Task: estimate the r²SCAN with spin–orbit coupling result for TlCuHfSe3 [No. 63] (remark: The undoped crystal's own electrons and holes change the coefficient by 10 μV/K or more up to 10¹⁸ per cm³ at 600 K and up to 10¹⁹ at 900 K, and the second set's often at heavier doping and lower temperature too. Those values hang on the gap, and on giving electrons and holes the same relaxation time. r2SCAN usually makes a gap too narrow. HSE06 gives these bands a gap of 1.19 eV).
Answer: thermopower of the undoped material at 600 K assuming DOS-proportional scattering 325 uV/K and thermopower of the undoped material at 900 K assuming DOS-proportional scattering 252 uV/K

Task: estimate the r²SCAN with spin–orbit coupling result for Ag2SnTe2S [Cmc21] (remark: The undoped crystal's own electrons and holes change the coefficient by 10 μV/K or more up to 10¹⁹ per cm³ at 300 K, up to 10²⁰ at 600 K and up to 10²⁰ at 900 K, and the second set's often at heavier doping and lower temperature too. Those values, of which some even have their sign reversed, hang on the gap, and on giving electrons and holes the same relaxation time. r2SCAN usually makes a gap too narrow. HSE06 gives these bands a gap of 0.52 eV).
Answer: thermopower of the undoped material at room temperature assuming DOS-proportional scattering -214 uV/K, thermopower of the undoped material at 600 K assuming DOS-proportional scattering -106 uV/K and thermopower of the undoped material at 900 K assuming DOS-proportional scattering -81 uV/K

Q: What does r²SCAN with spin–orbit coupling give for Ag2CdSiO4 [No. 82] (remark: The undoped crystal's own electrons and holes change the coefficient by 10 μV/K or more up to 10¹⁸ per cm³ at 300 K, up to 10¹⁹ at 600 K and up to 10²⁰ at 900 K, and the second set's often at heavier doping and lower temperature too. Those values, of which some even have their sign reversed, hang on the gap, and on giving electrons and holes the same relaxation time. r2SCAN usually makes a gap too narrow. HSE06 gives these bands a gap of 1.24 eV)?
A: The thermopower of the undoped material at room temperature assuming DOS-proportional scattering is -438 uV/K, the thermopower of the undoped material at 600 K assuming DOS-proportional scattering is -258 uV/K and the thermopower of the undoped material at 900 K assuming DOS-proportional scattering is -197 uV/K.

Task: estimate the r²SCAN with spin–orbit coupling result for AgTaS3 [No. 63] (remark: The undoped crystal's own electrons and holes change the coefficient by 10 μV/K or more up to 10¹⁹ per cm³ at 300 K, up to 10²⁰ at 600 K and up to 10²⁰ at 900 K, and the second set's often at heavier doping and lower temperature too. Those values hang on the gap, and on giving electrons and holes the same relaxation time. r2SCAN usually makes a gap too narrow. HSE06 gives these bands a gap of 0.41 eV).
Answer: thermopower of the undoped material at room temperature assuming DOS-proportional scattering 2 uV/K, thermopower of the undoped material at 600 K assuming DOS-proportional scattering 13 uV/K and thermopower of the undoped material at 900 K assuming DOS-proportional scattering 21 uV/K

Task: estimate the HSE06 with spin–orbit coupling result for tin(IV) selenide (SnSe2) [No. 166].
Answer: thermopower of the undoped material at 600 K assuming DOS-proportional scattering -797 uV/K and thermopower of the undoped material at 900 K assuming DOS-proportional scattering -539 uV/K

Q: What does HSE06 with spin–orbit coupling give for Cu2CdGeTe4 [No. 121]?
A: The thermopower of the undoped material at room temperature assuming DOS-proportional scattering is -437 uV/K, the thermopower of the undoped material at 600 K assuming DOS-proportional scattering is -256 uV/K and the thermopower of the undoped material at 900 K assuming DOS-proportional scattering is -174 uV/K.

Task: estimate the r²SCAN with spin–orbit coupling result for CaYAgSe3 [No. 11] (remark: The undoped crystal's own electrons and holes change the coefficient by 10 μV/K or more up to 10¹⁸ per cm³ at 900 K, and the second set's often at heavier doping and lower temperature too. Those values hang on the gap, and on giving electrons and holes the same relaxation time. r2SCAN usually makes a gap too narrow. HSE06 gives these bands a gap of 1.52 eV).
Answer: thermopower of the undoped material at 600 K assuming DOS-proportional scattering -750 uV/K and thermopower of the undoped material at 900 K assuming DOS-proportional scattering -527 uV/K

Task: estimate the r²SCAN with spin–orbit coupling result for MgGa2SiAs4 [I-42m].
Answer: thermopower of the undoped material at 600 K assuming DOS-proportional scattering -892 uV/K and thermopower of the undoped material at 900 K assuming DOS-proportional scattering -620 uV/K

Q: What does r²SCAN with spin–orbit coupling give for C12H8FeN10 [No. 12]?
A: The thermopower of the undoped material at 900 K assuming DOS-proportional scattering is 733 uV/K.

Task: estimate the HSE06 with spin–orbit coupling result for cubic K2Sn2O3.
Answer: thermopower of the undoped material at 900 K assuming DOS-proportional scattering 954 uV/K

Task: estimate the HSE06 with spin–orbit coupling result for BiIrSe [No. 198].
Answer: thermopower of the undoped material at 600 K assuming DOS-proportional scattering 121 uV/K and thermopower of the undoped material at 900 K assuming DOS-proportional scattering 151 uV/K

Q: What does r²SCAN with spin–orbit coupling give for ordered CuIn0.5Ga0.5S2 [No. 121] (remark: The undoped crystal's own electrons and holes change the coefficient by 10 μV/K or more up to 10¹⁸ per cm³ at 600 K and up to 10¹⁹ at 900 K, and the second set's often at heavier doping and lower temperature too. Those values, of which some even have their sign reversed, hang on the gap, and on giving electrons and holes the same relaxation time. r2SCAN usually makes a gap too narrow. HSE06 gives these bands a gap of 1.42 eV)?
A: The thermopower of the undoped material at room temperature assuming DOS-proportional scattering is -948 uV/K, the thermopower of the undoped material at 600 K assuming DOS-proportional scattering is -462 uV/K and the thermopower of the undoped material at 900 K assuming DOS-proportional scattering is -296 uV/K.

Q: What does r²SCAN with spin–orbit coupling give for silver metaborate (AgBO2) [No. 122]?
A: The thermopower of the undoped material at 900 K assuming DOS-proportional scattering is -894 uV/K.

Q: What does HSE06 with spin–orbit coupling give for As2Se2S [No. 12]?
A: The thermopower of the undoped material at 600 K assuming DOS-proportional scattering is -943 uV/K and the thermopower of the undoped material at 900 K assuming DOS-proportional scattering is -633 uV/K.

Task: estimate the HSE06 with spin–orbit coupling result for lead disulfide (PbS2) [No. 205].
Answer: thermopower of the undoped material at 600 K assuming DOS-proportional scattering 664 uV/K and thermopower of the undoped material at 900 K assuming DOS-proportional scattering 524 uV/K

Q: What does r²SCAN with spin–orbit coupling give for CaYCuSe3 [No. 63]?
A: The thermopower of the undoped material at 600 K assuming DOS-proportional scattering is -468 uV/K and the thermopower of the undoped material at 900 K assuming DOS-proportional scattering is -457 uV/K.

Task: estimate the r²SCAN with spin–orbit coupling result for GaSiS3 [No. 162].
Answer: thermopower of the undoped material at 900 K assuming DOS-proportional scattering -687 uV/K

Task: estimate the r²SCAN with spin–orbit coupling result for SrAg2SnSe4 [I222] (remark: The undoped crystal's own electrons and holes change the coefficient by 10 μV/K or more up to 10¹⁸ per cm³ at 300 K, up to 10¹⁹ at 600 K and up to 10¹⁹ at 900 K, and the second set's often at heavier doping and lower temperature too. Those values hang on the gap, and on giving electrons and holes the same relaxation time. r2SCAN usually makes a gap too narrow. HSE06 gives these bands a gap of 0.62 eV).
Answer: thermopower of the undoped material at room temperature assuming DOS-proportional scattering -146 uV/K, thermopower of the undoped material at 600 K assuming DOS-proportional scattering -79 uV/K and thermopower of the undoped material at 900 K assuming DOS-proportional scattering -26 uV/K

Task: estimate the r²SCAN with spin–orbit coupling result for ordered ZrSe0.5S1.5 [No. 31] (remark: The undoped crystal's own electrons and holes change the coefficient by 10 μV/K or more up to 10¹⁸ per cm³ at 900 K, and the second set's often at heavier doping and lower temperature too. Those values hang on the gap, and on giving electrons and holes the same relaxation time. r2SCAN usually makes a gap too narrow. HSE06 gives these bands a gap of 1.45 eV).
Answer: thermopower of the undoped material at 600 K assuming DOS-proportional scattering 516 uV/K and thermopower of the undoped material at 900 K assuming DOS-proportional scattering 305 uV/K

Task: estimate the r²SCAN with spin–orbit coupling result for AlSnSe2 [No. 140] (remark: The undoped crystal's own electrons and holes change the coefficient by 10 μV/K or more up to 10²¹ per cm³ at 300 K, up to 10²¹ at 600 K and up to 10²¹ at 900 K, and the second set's often at heavier doping and lower temperature too. Those values, of which some even have their sign reversed, hang on the overlap, and on giving electrons and holes the same relaxation time. r2SCAN can close a real gap. HSE06 gives these bands no gap).
Answer: thermopower of the undoped material at room temperature assuming DOS-proportional scattering 27 uV/K, thermopower of the undoped material at 600 K assuming DOS-proportional scattering 40 uV/K and thermopower of the undoped material at 900 K assuming DOS-proportional scattering 53 uV/K

Q: What does HSE06 with spin–orbit coupling give for antimony(III) sulfide (Sb2S3) [No. 12]?
A: The thermopower of the undoped material at 900 K assuming DOS-proportional scattering is -814 uV/K.

Q: What does r²SCAN with spin–orbit coupling give for Sc2TiRh5B2 [P4/mbm] (remark: The undoped crystal's own electrons and holes change the coefficient by 10 μV/K or more up to 10²¹ per cm³ at 300 K, up to 10²¹ at 600 K and up to 10²¹ at 900 K, and the second set's often at heavier doping and lower temperature too. Those values, of which some even have their sign reversed, hang on the overlap, and on giving electrons and holes the same relaxation time. r2SCAN can close a real gap)?
A: The thermopower of the undoped material at room temperature assuming DOS-proportional scattering is 7 uV/K, the thermopower of the undoped material at 600 K assuming DOS-proportional scattering is 8 uV/K and the thermopower of the undoped material at 900 K assuming DOS-proportional scattering is 8 uV/K.

Task: estimate the r²SCAN with spin–orbit coupling result for ordered MoTe0.5SeS0.5 [No. 156] (remark: The undoped crystal's own electrons and holes change the coefficient by 10 μV/K or more up to 10²⁰ per cm³ at 300 K, up to 10²⁰ at 600 K and up to 10²¹ at 900 K, and the second set's often at heavier doping and lower temperature too. Those values hang on the overlap, and on giving electrons and holes the same relaxation time. r2SCAN can close a real gap. HSE06 gives these bands no gap).
Answer: thermopower of the undoped material at room temperature assuming DOS-proportional scattering -59 uV/K, thermopower of the undoped material at 600 K assuming DOS-proportional scattering -64 uV/K and thermopower of the undoped material at 900 K assuming DOS-proportional scattering -65 uV/K

Q: What does HSE06 with spin–orbit coupling give for arsenic(III) selenide (As2Se3) [No. 166]?
A: The thermopower of the undoped material at 600 K assuming DOS-proportional scattering is -578 uV/K and the thermopower of the undoped material at 900 K assuming DOS-proportional scattering is -377 uV/K.

Q: What does HSE06 with spin–orbit coupling give for BaGaAsO [P63mc]?
A: The thermopower of the undoped material at 900 K assuming DOS-proportional scattering is -864 uV/K.

Q: What does HSE06 with spin–orbit coupling give for ZrSnTe4 [Cmc21]?
A: The thermopower of the undoped material at room temperature assuming DOS-proportional scattering is 539 uV/K, the thermopower of the undoped material at 600 K assuming DOS-proportional scattering is 310 uV/K and the thermopower of the undoped material at 900 K assuming DOS-proportional scattering is 225 uV/K.

Task: estimate the r²SCAN with spin–orbit coupling result for SrErCuS3 [Cmcm].
Answer: thermopower of the undoped material at 900 K assuming DOS-proportional scattering -818 uV/K

Task: estimate the HSE06 with spin–orbit coupling result for α-BaAl2Ge2.
Answer: thermopower of the undoped material at room temperature assuming DOS-proportional scattering -38 uV/K, thermopower of the undoped material at 600 K assuming DOS-proportional scattering -49 uV/K and thermopower of the undoped material at 900 K assuming DOS-proportional scattering -52 uV/K

Q: What does HSE06 with spin–orbit coupling give for AgCuIn2S4 [I-4]?
A: The thermopower of the undoped material at 900 K assuming DOS-proportional scattering is -682 uV/K.

Q: What does r²SCAN with spin–orbit coupling give for ordered Ge0.125Si0.875 [No. 215] (remark: The undoped crystal's own electrons and holes change the coefficient by 10 μV/K or more up to 10¹⁸ per cm³ at 600 K and up to 10¹⁹ at 900 K, and the second set's often at heavier doping and lower temperature too. Those values hang on the gap, and on giving electrons and holes the same relaxation time. r2SCAN usually makes a gap too narrow. HSE06 gives these bands a gap of 0.94 eV)?
A: The thermopower of the undoped material at room temperature assuming DOS-proportional scattering is -499 uV/K, the thermopower of the undoped material at 600 K assuming DOS-proportional scattering is -181 uV/K and the thermopower of the undoped material at 900 K assuming DOS-proportional scattering is -63 uV/K.

Q: What does r²SCAN with spin–orbit coupling give for LaIrO3 [No. 62] (remark: The undoped crystal's own electrons and holes change the coefficient by 10 μV/K or more up to 10¹⁹ per cm³ at 900 K, and the second set's often at heavier doping and lower temperature too. Those values hang on the gap, and on giving electrons and holes the same relaxation time. r2SCAN usually makes a gap too narrow. HSE06 gives these bands a gap of 2.16 eV)?
A: The thermopower of the undoped material at 600 K assuming DOS-proportional scattering is 184 uV/K and the thermopower of the undoped material at 900 K assuming DOS-proportional scattering is 54 uV/K.

Q: What does r²SCAN with spin–orbit coupling give for IrSbP [No. 14] (remark: The undoped crystal's own electrons and holes change the coefficient by 10 μV/K or more up to 10¹⁸ per cm³ at 900 K, and the second set's often at heavier doping and lower temperature too. Those values hang on the gap, and on giving electrons and holes the same relaxation time. r2SCAN usually makes a gap too narrow. HSE06 gives these bands a gap of 1.39 eV)?
A: The thermopower of the undoped material at 600 K assuming DOS-proportional scattering is 727 uV/K and the thermopower of the undoped material at 900 K assuming DOS-proportional scattering is 468 uV/K.